DFT results

Within the study of adsorption in BEEF-vdW (on RPBE's structures), a (1 1 1)-oriented NiRhAs surface (P4/nmm, no. 129) (slab: large) is found to have a Bayesian error estimate σ for the adsorption energy of hydrogen (BEEF-vdW) of 0.08 eV, a Bayesian error estimate σ for the adsorption energy of sulfur (BEEF-vdW) of 0.16 eV and a BEEF-vdW ensemble standard deviation of E_ads(H) − E_ads(S) of 0.13 eV.